| compound | symmetry | system | lab value | theory | remark | result |
|---|---|---|---|---|---|---|
| hexagonal CuHo3GeS7 | P63, hexagonal | temperature: 300 K | - | r²SCAN | - | κ_lat (a axis) 1.8 W/m-K; lattice thermal conductivity κ_l in the b direction 1.8 W/m-K; lattice thermal conductivity along the c axis 2.1 W/m-K |
| hcp Co | P63/mmc | at 300 K | thermal conductivity = 100 W/(m K) (300 K), thermal conductivity = 100 W/(m K) (hcp) | r²SCAN | metallic, and in good metals electrons carry most of the heat; the lattice part leaves out scattering by electrons, so may be too high | κ_lat (a axis) 25 W/m-K; lattice thermal conductivity κ_l in the b direction 25 W/m-K; lattice thermal conductivity along the c axis 21 W/m-K |
| tetragonal InCuGeS4 | I-4, tetragonal | temperature: 300 K | - | r²SCAN | - | κ_lat (a axis) 6.5 W/m-K; lattice thermal conductivity κ_l in the b direction 6.5 W/m-K; lattice thermal conductivity along the c axis 10 W/m-K |
| tetragonal Ni2Mn3 | P4/mmm, tetragonal | temperature: 600 K | - | r²SCAN | metallic, and in good metals electrons carry most of the heat; the lattice part leaves out scattering by electrons, so may be too high | κ_lat (a axis) 7.4 W/m-K; lattice thermal conductivity κ_l in the b direction 7.4 W/m-K; lattice thermal conductivity along the c axis 4.3 W/m-K |
| tetragonal Bi2DyO4Cl | P4/mmm, tetragonal | temperature: 300 K | - | r²SCAN | - | lattice contribution to the thermal conductivity 6.7 W/m-K; lattice thermal conductivity κ_l in the absence of isotopic disorder 6.7 W/m-K; lattice contribution to the thermal conductivity with 100 nm grains 4.9 W/m-K; phononic thermal diffusivity 3.2 mm²/s; isochoric heat capacity Cv 2.12 MJ/(m³ K); heat-capacity-weighted anharmonic linewidth (% of frequency) 2.7 |
| gillardite (Cu3NiO6H6Cl2) | - | temperature: 300 K | - | r²SCAN+U | - | κ_lat (a axis) 6.8 W/m-K; lattice thermal conductivity κ_l in the b direction 6.8 W/m-K; lattice thermal conductivity along the c axis 9.3 W/m-K |
| orthorhombic TiGd2O5 | - | temperature: 300 K | - | r²SCAN | - | κ_lat (a axis) 1.9 W/m-K; lattice thermal conductivity κ_l in the b direction 2.9 W/m-K; lattice thermal conductivity along the c axis 1.9 W/m-K |
| rhombohedral CuAg3F8 | R-3m, rhombohedral | temperature: 300 K | - | r²SCAN | metallic, and in good metals electrons carry most of the heat; the lattice part leaves out scattering by electrons, so may be too high | κ_lat (a axis) 2.3 W/m-K; lattice thermal conductivity κ_l in the b direction 2.3 W/m-K; lattice thermal conductivity along the c axis 3.1 W/m-K |